Computed values

- LiCrBO3 (#2): r2SCAN+U volume of the conventional unit cell (12 atoms) 117.4 Å³, volume per atom 9.780 Å³
- Ni19O21 (Immm): r2SCAN+U cell volume (80 atoms) 752.8 Å³, volume per atom 9.410 Å³